Calculated properties

Crystal; Space group; Method; Remark; Result
monoclinic HfGeSiO₆; P2; DFT (PBEsol); -; "cell volume V 162.1 Å³; number of atoms in the cell 9; volume per atom 18.01 Å³"
monoclinic BeCdZnTe₂Se; C2; r2SCAN meta-GGA; -; "cell volume V 635.0 Å³; number of formula units Z 4"
orthorhombic KAlTi₂O₆; Pmm2; SevenNet-0 (machine-learned potential); doubtful: it relaxed to a cell whose proportions differ from the given one's by over 8%; cell volume V (Z = 1) 147.4 Å³
trigonal CuZnO₂; P3m1; r2SCAN meta-GGA; -; "cell volume V 46.16 Å³; number of atoms in the cell 4"
tetragonal K₃AuH₅; I4/mcm; r2SCAN meta-GGA; -; "cell volume V 653.8 Å³; number of formula units Z 4"
tetragonal NiOsAl₂; P4/mmm; rSCAN; -; cell volume V (4 atoms) 50.64 Å³
tetragonal Co₄Pd₃; I4/mmm; revTPSS; -; cell volume V (14 atoms) 172.9 Å³
orthorhombic La₂ScNiPt₂C₄; Cmcm; r2SCAN meta-GGA; -; "cell volume V 630.8 Å³; number of atoms in the cell 40"
orthorhombic Zn₆SSe₂Te₃; Aem2; PET-MAD-S 1.6+D3(BJ) (machine-learned potential); -; cell volume V (Z = 4) 1176 Å³
rhombohedral LuBiO₃; R-3; r2SCAN meta-GGA; -; "cell volume V (hexagonal axes) 446.3 Å³; number of atoms in the cell 30; volume per atom 14.88 Å³"
orthorhombic ScPdIn₂; Cmcm; r2SCAN meta-GGA; -; cell volume V (Z = 4) 328.6 Å³
tetragonal Mn₃CoNi₄; P4/mmm; DFT (PBEsol); -; "cell volume V 83.91 Å³; number of formula units Z 1; volume per atom 10.49 Å³"
Heusler Mn₂VGa; Fm-3m; vdW-DF-cx; -; cell volume V (16 atoms) 189.8 Å³
SnGeSi4; Imm2; DFT-LDA; -; "cell volume V 266.0 Å³; number of atoms in the cell 12; volume per atom 22.16 Å³"
orthorhombic BaPd; Cmcm; r2SCAN meta-GGA; -; "cell volume V (8 atoms) 244.8 Å³; volume per atom 30.60 Å³"
Sr4SbBiO; I4mm; r2SCAN0+SOC; -; cell volume V (14 atoms) 434.5 Å³